Simulation summary

Task: estimate the r2SCAN+SOC result for the point defect Hf_Zr in CuZrGe [Pnma, #62] (1 in 8) (remark: doubtful: it includes the strain energy of another functional's geometry).
Answer: substitution energy 0.34 eV

Task: estimate the HSE06+BSE result for InAlLa2O6 [R-3, #148] (remark: doubtful).
Answer: binding energy of the lowest direct exciton 0.736 eV, energy of the lowest bright exciton 5.334 eV and refractive index at 589 nm with excitons 2.086

Task: estimate the r2SCAN+SOC result for ZnTi2Mg [P4mm, #99].
Answer: energy of formation -0.08 eV per atom

Task: estimate the HSE06 + spin-orbit coupling result for p-type carriers in Bi2CaSr2 [P-3m1, #164].
Answer: Seebeck coefficient at 900 K (doping 1e+18 per cm³) -27 μV/K, Seebeck coefficient at 900 K (doping 1e+19 per cm³) 282 μV/K, Seebeck coefficient at 900 K (doping 1e+20 per cm³) 178 μV/K and Seebeck coefficient at 900 K (doping 1e+21 per cm³) 56 μV/K

Task: estimate the r2SCAN+rVV10 result for AgLaSrS3 [P2_1/m, #11].
Answer: rms displacement along one axis at 298 K (Ag) 0.134 Å, rms displacement along one axis at 298 K (Sr) 0.099 Å, rms displacement along one axis at 298 K (La) 0.087 Å and rms displacement along one axis at 298 K (S) 0.096 Å

Task: estimate the r2SCAN meta-GGA result for Ni2B on 6H-SiC(0001).
Answer: interface energy 1.72 J/m²

Q: What does r2SCAN+rVV10 give for IrIn6Bi2 [Amm2]?
A: The permittivity at 633 nm (ε1) is -13 and the permittivity at 633 nm (ε2) is 33.

Q: What does r2SCAN+rVV10 give for rhombohedral MoS2(0001)/CoAsS(120)?
A: The work of separation is 0.31 J/m², the shortest distance across is 2.63 Å and the interface dipole is 0.07 eV.

Q: What does r2SCAN+rVV10 give for VNbS5 [P2_1/m, #11]?
A: The bulk over shear modulus is 1.36, the longitudinal sound speed is 4.56 km/s, the transverse sound speed is 2.78 km/s, the mean sound speed is 3.07 km/s, the Debye temperature is 343 K and the minimum lattice thermal conductivity is 0.79 W/(m K).

Q: What does r2SCAN meta-GGA give for Ni4Co3Fe [P4/mmm, #123]?
A: The density is 9.02 g/cm³, the energy above competing phases is 17 meV/atom, the cohesive energy is 4.74 eV/atom and the states at Fermi level is 0.57 per eV per atom.

Q: What does r2SCAN meta-GGA give for ZnMg3S4 [I-42m, #121]?
A: The net moment is 0.00 μB per atom.

Q: What does N12-SX give for InNaRb2Cl4 [P2/m, #10]?
A: The theoretical band gap is 3.92 eV.

Task: estimate the r2SCAN meta-GGA result for ScPd4Al3 [R-3m].
Answer: resistivity times mean free path along worst axis 11.3 ×10⁻¹⁶ Ω m²

Q: What does HSE06 hybrid DFT give for CdMnCr4S8 [F-43m]?
A: The theoretical least direct gap is 2.06 eV.

Task: estimate the GGA-PBEsol result for VNiGa2 [P4/mmm].
Answer: resistivity at 300 K 33.5 μΩ cm

Task: estimate the PET-OMAD-S (machine-learned potential) result for In2AlSb3 [P3m1].
Answer: volume 32.7 Å³ per atom